Calculated properties

## monoclinic HfO₂ (space group P2₁/c, No. 14), Sn–N defect pair (Sn_Hf–Nᵢ)
HSE06 results
remark: Sn_Hf–N_i(+5) may not be converged; shallow levels aren't counted
most positive stable charge state: 5 e